Calculated properties

Calculations on orthorhombic CLi (space group Immm, no. 71) with MACE-MPA-0 (machine-learned potential) yield a cell volume (Z = 4) of 93.43 Å³.